At the r²SCAN level, As3 N5 [Imm2, no. 44] shows a unit cell volume (16 atoms) of 181.8 Å³ and a volume per atom of 11.36 Å³.

According to r²SCAN, Ba1 O5 Pt2 [P-3m1, no. 164] has a volume of the conventional unit cell of 905.6 Å³ and a number of formula units Z of 8.

According to r²SCAN, alpha-strontium monoaluminate has a unit cell volume (28 atoms) of 383.3 Å³ and a volume per atom of 13.69 Å³.

At the GGA-PBE level, O3 Tl1 Y1 [R32, no. 155] shows a unit cell volume (hexagonal axes, 30 atoms) of 451.2 Å³ and a volume per atom of 15.04 Å³.

At the r²SCAN level, Ga1 Ni1 Zr4 [I422, no. 97] shows a unit cell volume (12 atoms) of 231.6 Å³.

According to GGA-PBE, TiC3O8 [C2/m] (remark: doubtful) has a volume of the unit cell of 234.5 Å³, a number of formula units Z of 2 and a volume per atom of 9.769 Å³.

At the r²SCAN level, luzonite-type InGa3As4 shows a volume of the conventional unit cell (8 atoms) of 193.0 Å³ and a volume per atom of 24.13 Å³.

According to GGA-PBEsol, Ba1 La3 Te4 [Cmmm, no. 65] has a unit cell volume of 550.0 Å³, a number of formula units Z of 2 and a volume per atom of 34.37 Å³.

At the PET-OMat-S (machine-learned potential) level, C1 Mg1 Zn1 [P-43m, no. 215] shows a unit cell volume (12 atoms) of 149.7 Å³.

According to SCAN, Ba1 Sr1 Te2 [R3m, no. 160] has a unit cell volume (hexagonal axes) of 489.5 Å³ and a number of atoms in the cell of 12.

At the r2SCAN+U+rVV10 level, Co2(PO4)(OH) [Pnnm] shows a unit-cell volume (Z = 4) of 398.9 Å³.

At the r2SCAN+rVV10 level, Ni4 Sb4 V3 [I-42m, no. 121] shows a cell volume (Z = 2) of 386.8 Å³ and a volume per atom of 17.58 Å³.

At the r²SCAN level, dilithium cyanamide (Li2CN2) [R-3, no. 148] shows a conventional cell volume (hexagonal axes) of 621.9 Å³, a number of atoms in the cell of 45 and a volume per atom of 13.82 Å³.

At the r2SCAN+rVV10 level, rhodium triiodide (RhI3) [C2/m, no. 12] shows a cell volume V of 520.8 Å³ and a number of atoms in the cell of 16.

According to r²SCAN, Ag1 Hg1 Li1 Se3 Si1 Te1 [P1, no. 1] has a unit cell volume (8 atoms) of 210.5 Å³.

According to r²SCAN, chalcopyrite MgSnSb2 has a cell volume of 556.6 Å³ and a number of atoms in the cell of 16.

According to LDA, SnSi3 [C2/m] has a unit cell volume of 357.9 Å³ and a number of formula units Z of 4.

At the r²SCAN level, Rh1 Sc3 [Immm, no. 71] shows a unit cell volume of 163.5 Å³ and a number of atoms in the cell of 8.

According to r²SCAN, O3 Ra1 Ta1 [Pm-3m, no. 221] has a unit cell volume of 70.70 Å³, a number of atoms in the cell of 5 and a volume per atom of 14.14 Å³.

At the r²SCAN level, Ti1 Zn5 Zr6 [Cmmm, no. 65] shows a unit cell volume of 451.4 Å³, a number of formula units Z of 2 and a volume per atom of 18.81 Å³.

According to r2SCANh, La2 O5 Pd2 [P42/m, no. 84] has a volume of the unit cell (Z = 2) of 251.8 Å³.

According to r2SCAN+rVV10, Ca3 Pb1 S4 [I4/mmm, no. 139] has a volume of the conventional unit cell (16 atoms) of 381.0 Å³.

At the LDA level, Pb1 Sc1 [P21/m, no. 11] shows a unit-cell volume (Z = 2) of 95.11 Å³ and a volume per atom of 23.78 Å³.

At the r²SCAN level, Ge2 Hf3 [P4/mbm, no. 127] shows a unit cell volume (Z = 2) of 187.5 Å³ and a volume per atom of 18.75 Å³.